[r2SCAN meta-GGA] Al4GaAgS8 (P-42m, tetragonal): average QTAIM charge of Ag = 0.45 e, average QTAIM charge of Ga = 1.32 e, average QTAIM charge of Al = 2.34 e, average QTAIM charge of S = -1.39 e
[HSE06 hybrid DFT] ReLa2O5 (I4/m, tetragonal): calculated electronic band gap = 2.13 eV
[r2SCAN+rVV10] Rh7Au (Fm-3m, cubic), -2.4% uniaxial strain along [110]: average DOS within approximately ±0.2 eV of the Fermi level = 1.544 states/eV per atom, strain energy = 9.923 meV/atom, uniaxial stress (tension positive) = -9.894 GPa
[LAK] ZnCsAs (P-6m2, hexagonal): E_f = -0.58 eV atom⁻¹
[PET-OMat-S (machine-learned potential)] Au9Pd2Li (P-3m1, trigonal): min. optical phonon freq. at Γ (imag. as negative) = 47.98 cm-1
[r2SCAN meta-GGA] GaMoGe (P3212, trigonal): calculated electronic band gap = 0.00 eV
[r2SCAN+U+rVV10] KGe2VCl8 (P-1): net magnetic moment μ = 0.17 μB per atom
[r2SCAN meta-GGA] AlNiNb (I4mm, tetragonal): E_f = -0.45 eV atom⁻¹